r²SCAN gives Zr2Hf2C3S (Cmm2, orthorhombic) (2 + 2 superlattice) a mean distance from Zr to its 6 nearest neighbours of 2.423 Å.